Simulation summary

* BaAu2GeSe3S (space group P1): r²SCAN+rVV10 number of electrons in occupied 5p states per Ba atom 6.0, VBM-referenced center of mass of the occupied Ba 5p partial DOS -13.57 eV, number of electrons in occupied 5d states per Au atom 9.6, VBM-referenced center of mass of the occupied Au 5d partial DOS -3.67 eV, number of electrons in occupied 4s states per Ge atom 1.3, VBM-referenced center of mass of the occupied Ge 4s partial DOS -10.47 eV
* Cs2RhCl2F4 (space group I4/mmm): DFT-r2SCAN number of electrons in occupied 5p states per Cs atom 6.0, VBM-referenced center of mass of the occupied Cs 5p partial DOS -6.33 eV, number of electrons in occupied 4d states per Rh atom 6.8, VBM-referenced center of mass of the occupied Rh 4d partial DOS -3.25 eV, number of electrons in occupied 3p states per Cl atom 5.5, VBM-referenced center of mass of the occupied Cl 3p partial DOS -1.63 eV
* Tl3NpS3 (space group P21/m): r²SCAN+rVV10 number of electrons in occupied 6s states per Tl atom 1.8, EF-referenced center of mass of the occupied Tl 6s partial DOS -5.93 eV, number of electrons in occupied 6p states per Tl atom 1.0, number of electrons in occupied 6d states per Np atom 2.0, number of electrons in occupied 5f states per Np atom 4.1, EF-referenced center of mass of the occupied Np 5f partial DOS -1.09 eV
* Cu3PTe4 (space group Pmn21): r²SCAN+rVV10 number of electrons in occupied 5p states per Te atom 4.4, EF-referenced center of mass of the occupied Te 5p partial DOS -3.69 eV
* ScZrCuGa (space group F-43m): DFT-r2SCAN number of electrons in occupied 3d states per Sc atom 1.9, EF-referenced center of mass of the occupied Sc 3d partial DOS -1.82 eV, number of electrons in occupied 4d states per Zr atom 3.2, EF-referenced center of mass of the occupied Zr 4d partial DOS -2.02 eV, number of electrons in occupied 3d states per Cu atom 9.7, EF-referenced center of mass of the occupied Cu 3d partial DOS -3.23 eV
* La2Cu5Al5 (space group Pmmm): DFT-r2SCAN number of electrons in occupied 5d states per La atom 2.4, EF-referenced center of mass of the occupied La 5d partial DOS -2.32 eV, number of electrons in occupied 4f states per La atom 0.2, EF-referenced center of mass of the occupied La 4f partial DOS -1.87 eV, number of electrons in occupied 3d states per Cu atom 9.7, EF-referenced center of mass of the occupied Cu 3d partial DOS -3.41 eV
* SrRuRhSb2 (space group I-4m2): DFT-r2SCAN number of electrons in occupied 4d states per Ru atom 7.7, EF-referenced center of mass of the occupied Ru 4d partial DOS -2.43 eV, number of electrons in occupied 4d states per Rh atom 8.5, EF-referenced center of mass of the occupied Rh 4d partial DOS -2.94 eV, number of electrons in occupied 5s states per Sb atom 1.6, EF-referenced center of mass of the occupied Sb 5s partial DOS -10.39 eV
* beta-bismuth trifluoride: DFT-r2SCAN number of electrons in occupied 6s states per Bi atom 1.9, VBM-referenced center of mass of the occupied Bi 6s partial DOS -6.97 eV, number of electrons in occupied 6p states per Bi atom 0.9, VBM-referenced center of mass of the occupied Bi 6p partial DOS -3.96 eV, number of electrons in occupied 2p states per F atom 5.6, VBM-referenced center of mass of the occupied F 2p partial DOS -2.57 eV